Calculated properties

compound, space group, method, remark, total spin moment [μB per formula unit]
B2 AlFe, -, r²SCAN, other calculations of this phase find no net moment, 0.78
B3CsH8, Cmc21, r²SCAN, -, 0.00
CoF9V, P1, r²SCAN+U, -, 0.00
Cd3In2S6, R3, r²SCAN+rVV10, -, 0.00